Within r2SCAN, monoclinic Mg2ZnN2 in No. 15 is found to have a unit cell volume of 232.4 Å³ and a number of formula units Z of 4.

Within PBEsol, orthorhombic CaCu2O3 in No. 59 is found to have a cell volume of 145.0 Å³ and a number of formula units Z of 2.

Within r2SCAN, trigonal BaPtTeS6 in No. 163 is found to have a unit cell volume of 477.6 Å³ and a number of atoms in the cell of 18.

Within PET-OMAD-S (machine-learned potential), In4AlP2Sb3 in C2 is found to have a unit cell volume of 584.9 Å³ and a number of formula units Z of 2.